Simulation summary

Calculations on fcc iridium (Fm-3m, #225) with MS2 yield a volume of the unit cell of 55.68 Å³, a number of atoms in the cell of 4 and a volume per atom of 13.92 Å³. Calculations on MoGa2 (Cmcm, #63) with r2SCAN yield a volume of the unit cell of 181.3 Å³, a number of atoms in the cell of 12 and a volume per atom of 15.11 Å³. Calculations on SnPbSi (P3m1, #156) with optB88-vdW yield a volume of the unit cell (6 atoms) of 197.1 Å³ and a volume per atom of 32.86 Å³. With r2SCAN, we obtain for PdAuF6 (P-1) a volume of the unit cell (Z = 1) of 109.3 Å³. Calculations on Co3NiCu8 (P-3m1, #164) with r2SCAN yield a volume of the unit cell of 134.9 Å³, a number of formula units Z of 1 and a volume per atom of 11.24 Å³. Calculations on ZrRhSi (Pnma) with r2SCAN yield a volume of the unit cell (Z = 4) of 192.0 Å³. With r2SCAN, we obtain for YMnNi (Imma) a volume of the unit cell of 204.6 Å³ and a number of atoms in the cell of 12. With PBEsol, we obtain for Hf5Ga3 (P63/mcm, #193) a volume of the unit cell of 307.3 Å³, a number of atoms in the cell of 16 and a volume per atom of 19.21 Å³.